Computed values

crystal; symmetry; method; result
copper thallium telluride (Cu₂TlTe₂); I4/mmm; DFT (PBEsol); "conventional cell volume 234.2 Å³; number of formula units Z 2"
B2 ScPt; Pm-3m; DFT (PBEsol); "conventional cell volume 34.64 Å³; number of formula units Z 1; volume per atom 17.32 Å³"
Sr₃ZnGa₈(SeO₃)₁₆; P1; hybrid DFT (HSE06); conventional cell volume (Z = 1) 1053 Å³
beta-GaSe; -; PET-OMAD-S+D3(BJ) (machine-learned potential); "conventional cell volume 183.5 Å³; number of formula units Z 4; volume per atom 22.93 Å³"